DFT results

BiCoY6Sb (space group P-6, hexagonal)
functional: PBEsol+DMFT
electronic heat capacity coefficient γ: 31.788 mJ/(mol K²)

CaFe4As3 (space group Pnma)
functional: DFT-r2SCAN
energy above hull: 5 meV/atom
cohesive energy: 4.06 eV/atom
states at Fermi level: 0.49 per eV per atom
unenhanced Sommerfeld coefficient: 9.28 mJ/(mol K²)
density: 6.11 g/cm³